Simulation summary

According to r2SCAN, trigonal Ba₃Bi₂PuO₉ in P-3m1, no. 164 has an electron density-of-states effective mass of 12 m_0, a conduction band effective density of states Nc at 300 K of 1e+21 cm⁻³, an E(next same-spin CB) − E(lowest CB) of 0.00 eV, an effective mass (holes) of 0.93 m_0, an effective hole mass for density of states calculations of 1.3 m_0 and a valence-band effective DOS at 300 K of 3.9e+19 cm⁻³.